Calculated properties

crystal; theory; W_sep [J m-2]; shortest interfacial contact distance [Å]; CPD [eV]
cubic TiN(100)/cubic TmAu(110); r2SCAN+rVV10; 1.75; 2.35; -0.79
cubic FeNi₃(111)/face-centered cubic Ag(111); r2SCAN+rVV10; 2.80; 2.50; 0.60